Computed values

Formula  Symmetry  System  Method  Remark  Result
beta-SnS  Cmcm  -0.8% uniaxial strain along [001]  rev-vdW-DF2  -  lowest zone-centre optic mode frequency (negative when imaginary) -64.43 cm-1
calcite-type InBO3  R-3c  -  r²SCAN  -  ΔHf -2.29 eV atom⁻¹
Li2AuSn  F-43m  at 4 GPa  PBEsol  without LO-TO splitting  maximum zone-center phonon frequency (no LO-TO splitting) 372 cm-1
Na6MgCH4I8  #216  -  r²SCAN  -  theoretical density 3.50 g/cm^3; ΔE vs. competing phases 30 meV atom⁻¹; cohesive energy (E_coh) 2.87 eV atom⁻¹